DFT results

HoO(OH) in R3m, no. 160
functional: r2SCAN meta-GGA
volume of the unit cell (hexagonal axes, 12 atoms): 150.7 Å³
volume per atom: 12.56 Å³

Sc2SiBSe in P-6m2, no. 187
functional: r2SCAN meta-GGA
unit cell volume: 78.95 Å³
number of formula units Z: 1

Na6AuCuO4 in Cmmm, no. 65
functional: r2SCAN meta-GGA
unit cell volume: 826.4 Å³
number of formula units Z: 4

TiMoCo4Ag2 in P-4m2, no. 115
functional: EAM (force field)
cell volume: 114.0 Å³
number of atoms in the cell: 8

KLaP2S6 in P21/c, no. 14
functional: r2SCAN meta-GGA
volume of the conventional unit cell: 992.4 Å³
number of formula units Z: 4
volume per atom: 24.81 Å³

Ni2O3 in Cmcm, no. 63
functional: DFT (PBEsol)
conventional cell volume: 170.8 Å³
number of atoms in the cell: 20

SrBaHf2O6 in P4/mmm, no. 123
functional: MACE-MPA-0 (machine-learned potential)
volume of the conventional unit cell: 145.3 Å³
number of formula units Z: 1

HgBe2Te3 in Cmc21, no. 36
functional: r²SCAN+rVV10
volume of the conventional unit cell (Z = 4): 620.6 Å³

VPd in P4/nmm, no. 129
functional: r2SCAN meta-GGA
cell volume: 56.56 Å³
number of atoms in the cell: 4

Mg2PbGeBi4 in I-4, no. 82
functional: BLYP
unit cell volume: 655.2 Å³
number of formula units Z: 2

Bi2O2Se in I4/mmm
functional: DFT (PBEsol)
unit-cell volume (Z = 2): 181.9 Å³

TaTiW8 in P-1
functional: PET-MAD-S 1.6 (machine-learned potential)
conventional cell volume: 161.3 Å³
number of formula units Z: 1